monoclinic AlTeSe4 [P2/m]
functional: r2SCAN+rVV10
average QTAIM atomic volume of Al: 5.5 Å^3
average QTAIM atomic volume of Te: 20.6 Å^3
average QTAIM atomic volume of Se: 30.7 Å^3

monoclinic C7H4N4O3Zn [P21/c]
functional: r2SCAN+rVV10
enthalpy of formation: -0.41 eV atom⁻¹